Calculated properties

r2SCAN gives Nb5V2 (I4/mmm) a volume of the unit cell of 233.8 Å³ and a number of atoms in the cell of 14.

r2SCAN+rVV10 predicts that FeSb3O7 (P21) has a cell volume V (Z = 2) of 284.0 Å³.

PET-OMAD-S (machine-learned potential) gives ordered Ba0.25Ca0.75Se (Imma) a unit cell volume (32 atoms) of 900.6 Å³.

PBEsol gives TaCo2Ga (P4/mmm) a conventional cell volume of 51.15 Å³, a number of atoms in the cell of 4 and a volume per atom of 12.79 Å³.